Computed values

rhombohedral BaCaCuIn in R3m, no. 160
functional: PET-OMat-S (machine-learned potential)
volume of the unit cell (hexagonal axes): 424.3 Å³
number of atoms in the cell: 12

Ni2Cu3Au3 in P2/m
functional: EAM (force field)
volume of the unit cell (Z = 1): 108.9 Å³

orthorhombic ordered Cd0.75Hg0.25S in Amm2, no. 38
functional: PBEsol
volume of the unit cell: 420.7 Å³
number of atoms in the cell: 16

wurtzite AlSb
functional: PBE
volume of the unit cell (Z = 2): 120.2 Å³
volume per atom: 30.04 Å³

rhombohedral YAu4Ga2Al in R-3m, no. 166
functional: r2SCAN
volume of the unit cell (hexagonal axes): 445.2 Å³
number of atoms in the cell: 24

Cu2P2O7 in Fdd2
functional: r2SCAN
volume of the unit cell (88 atoms): 951.3 Å³
volume per atom: 10.81 Å³

tetragonal InAsAl2N4 in P-42m, no. 111
functional: r2SCAN
volume of the unit cell: 102.1 Å³
number of formula units Z: 1

delafossite CuAlO2 in R-3m
functional: LAK
volume of the unit cell (hexagonal axes): 122.0 Å³
number of atoms in the cell: 12